DFT results

With GGA-PBEsol, we obtain for K2CaCdSb2 (P-4m2, #115) a volume of the unit cell of 201.4 Å³ and a number of formula units Z of 1.